intermetallic SrMg$_2$In$_2$ in I4/mmm by DFT-r2SCAN (remark: metallic, and in good metals electrons carry most of the heat) => Pugh ratio (K/G) 2.39, longitudinal sound velocity 3.73 km s⁻¹, transverse sound velocity 1.93 km s⁻¹, average sound velocity 2.17 km s⁻¹, characteristic Debye temperature Θ 212 K, amorphous limit of the lattice thermal conductivity 0.46 W/(m·K)
Tl$_2$EuCl$_8$ (thallium europium chloride) in P2/c by r2SCAN+rVV10 => density of states at the Fermi level 0.40 per eV per atom
amorphous Ge44Se35Te21 by r2SCAN+rVV10 (remark: a learned potential made the glass) => electronic dielectric constant ε$_{el}$ 12.8, static dielectric constant 23.8
NbZn4 in Imma by DFT-r2SCAN => density of states at the Fermi level 0.40 per eV per atom
VWO$_4$ (vanadium tungsten oxide) in Pbcn by r2SCAN+U => plasma frequency ω$_p$ 0.61 eV, RMS Fermi velocity 1.71 ×10⁵ m/s, ρλ 247 ×10⁻¹⁶ Ω m², lowest plasma frequency ω$_p$ 0.30 eV, ω$_p$,max 0.74 eV, product of bulk resistivity and mean free path (ρ$_{0λ}$) along the optimal axis 179 ×10⁻¹⁶ Ω m²
L21 PrAu₂In by DFT-r2SCAN => unscreened Drude plasma energy 5.68 eV, lowest plasmon frequency 11.98 eV, −Re(ε)/Im(ε) at a wavelength of 633 nm 1.4, solar absorptance of an opaque sample 31 %, visible light transmittance of a 10 nm film 41 %, average imaginary part of the interband relative permittivity (800–2500 nm) 48
ordered Mg$_{0.5}$Zn$_{0.5}$O in R$\bar{3}$m, at 300 kelvin by DFT-r2SCAN => force from third-order IFCs as % of that from second-order IFCs at classical thermal displacements 16, percentage of the inverse lifetime of heat-carrying phonons due to four-phonon collisions 11, percentage contribution of tunneling to thermal conductivity 4
In4As3P in Pmm2, (100) surface, ending in In2As2 over In2AsP, from the bulk band edges by DFT-HSE06 => surface ionization potential (IP) 5.28 eV